Calculated properties

ClLa2S6SrTa [P2_1, #4], Ca-for-La substitution (Ca_La) by the study of a defect (r2SCAN, along one configuration coordinate) => room-temperature spectral width of the acceptor emission 0.43 eV, defect Huang-Rhys factor S 26.3